Simulation summary

tetragonal CeLa4P5 (I4/m, #87) by r2SCAN+rVV10 -> shortest Ce–P distance 2.96 Å, shortest La–P distance 3.00 Å
FrAsSe3 (P21) by r2SCAN+rVV10 -> shortest As–Se distance 2.27 Å, nearest-neighbour Se–Se distance 2.33 Å, shortest Fr–Se distance 3.66 Å